Mn5Ru intermetallic (Amm2)
functional: DFT-PBEsol
cell volume: 130.6 Å³
number of atoms in the cell: 12

hafnium titanium chromium germanide HfTi2Cr3Ge3 (Pnma)
functional: DFT (r2SCAN)
cell volume (36 atoms): 566.3 Å³